Calculated properties

Crystal & Symmetry & Method & Result \\
\hline
Pb4SnSTe4 & I4/mmm & DFT-PBEsol & unit cell volume 634.1 Å³; number of formula units Z 2 \\
Al7 Mg2 & P-31m, trigonal & DFT (r2SCAN) & unit cell volume 154.5 Å³; number of atoms in the cell 9; volume per atom 17.17 Å³ \\